Calculated properties

Compound  Symmetry  Method  Remark  Result
cubic GdNiBi  F4̄3m  MACE-MPA-0 (machine-learned potential)  -  conventional cell volume (12 atoms) 279.4 Å³; volume per atom 23.28 Å³
orthorhombic Mo₂AsN  Pmm2  r2SCAN  -  conventional cell volume 158.2 Å³; number of formula units Z 3
Sr2MgI6  C2/m  vdW-DF3-opt1  -  conventional cell volume 732.8 Å³; number of atoms in the cell 18
VRh7  Fm-3m  r2SCAN  -  conventional cell volume 434.5 Å³; number of atoms in the cell 32
tetragonal HfWO₄  I4₁md  SevenNet-0 (machine-learned potential)  -  conventional cell volume 303.7 Å³; number of formula units Z 4
hexagonal Ti₄In₃  P6/mmm  SCAN+rVV10  -  conventional cell volume 130.3 Å³; number of formula units Z 1; volume per atom 18.62 Å³
L12 Zr₃Al  -  PET-OMAD-S (machine-learned potential)  -  conventional cell volume (Z = 1) 81.04 Å³; volume per atom 20.26 Å³
BaSn(PO4)2  R-3  r2SCAN  -  conventional cell volume (hexagonal axes, 36 atoms) 472.3 Å³
rhombohedral CoPtCu₅  R3m  EAM (force field)  -  conventional cell volume (hexagonal axes, 21 atoms) 252.8 Å³
tetragonal Ca₂SeF₂  I4/mmm  vdW-DF-cx  -  conventional cell volume 172.2 Å³; number of formula units Z 2; volume per atom 17.22 Å³
tetragonal BaPbRu₂O₆  I4̄2m  SevenNet-l3i5 (machine-learned potential)  -  conventional cell volume 261.9 Å³; number of atoms in the cell 20
monoclinic Rb₂Co₂O₅  C2/m  r2SCAN+U  -  conventional cell volume (Z = 2) 275.8 Å³; volume per atom 15.32 Å³
orthorhombic AuTl₂As  Cmcm  r2SCAN+rVV10  -  conventional cell volume 413.1 Å³; number of formula units Z 4
orthorhombic In₄NAs₃  Amm2  r2SCAN+SOC  -  conventional cell volume 396.8 Å³; number of formula units Z 2
orthorhombic Ca₃Mg₄Ga₄  Immm  r2SCAN  -  conventional cell volume (Z = 2) 516.1 Å³
orthorhombic Mg₂Hg₂S₃Te  Cmmm  PBEsol+D3(BJ)  -  conventional cell volume 327.0 Å³; number of formula units Z 2
IrAlO4  Cmmm  OFR2  -  conventional cell volume 118.8 Å³; number of formula units Z 2
trigonal InGa₃N₄  P3m1  PET-OMat-S+D3(BJ) (machine-learned potential)  -  conventional cell volume 100.2 Å³; number of formula units Z 1; volume per atom 12.53 Å³
PbCdS2  Fd-3m  r2SCAN+rVV10  -  conventional cell volume 1469 Å³; number of formula units Z 16; volume per atom 22.96 Å³
white tin (tin)  -  MACE-MPA-0 (machine-learned potential)  -  conventional cell volume 113.7 Å³; number of atoms in the cell 4
cubic CaMgTl₂  Fm3̄m  SevenNet-l3i5 (machine-learned potential)  -  conventional cell volume (16 atoms) 431.0 Å³
AgAlSTe  I212121  r2SCAN  doubtful: two programs disagree under PBEsol  conventional cell volume (Z = 4) 409.5 Å³
tetragonal InHfZn  I4mm  HSE06  -  conventional cell volume (6 atoms) 118.5 Å³
tetragonal PdCoNi₆  P4/mmm  PBEsol  -  conventional cell volume 87.77 Å³; number of formula units Z 1
triclinic TaNbSb₂O₁₀  P1  PBE  -  conventional cell volume 171.4 Å³; number of atoms in the cell 14
rhombohedral TiTaNb₂Co₈  R3m  PBEsol  -  conventional cell volume (hexagonal axes) 434.0 Å³; number of atoms in the cell 36
tetragonal Rb₂SnBr₂F₄  I4/mmm  r2SCAN+rVV10  -  conventional cell volume (Z = 2) 407.2 Å³
TaW3Se8  Imm2  LDA  -  conventional cell volume (Z = 2) 476.6 Å³
monoclinic Ca₂CdC₃N₆  C2/m  PBEsol  doubtful: it relaxed to a cell whose proportions differ from the given one's by over 8%  conventional cell volume (24 atoms) 332.6 Å³
tetragonal CZTS  I4̄2m  AM05  -  conventional cell volume 318.2 Å³; number of atoms in the cell 16
rock salt niobium carbide  -  SevenNet-0 (machine-learned potential)  -  conventional cell volume 91.41 Å³; number of atoms in the cell 8
cubic RuFeCoGa  F4̄3m  LDA  -  conventional cell volume 189.0 Å³; number of formula units Z 4; volume per atom 11.81 Å³